crystal & symmetry & functional & result \\
\hline
Bi$_2$Pt$_2$Sn & P2$_1$/m & r2SCAN+rVV10 & occupation n_5d per Pt atom 9.0; occupied Pt 5d band center relative to the Fermi level -3.60 eV; occupation n_5s per Sn atom 1.6; occupied Sn 5s band center relative to the Fermi level -7.44 eV; occupation n_5p per Sn atom 2.4; occupied Sn 5p band center relative to the Fermi level -3.68 eV \\
GaNi$_9$V$_2$ & P4/mmm & r2SCAN meta-GGA & perceptual lightness L* 86; color coordinate a* 1; CIELAB yellow-blue coordinate b* 1; chroma C* 1 \\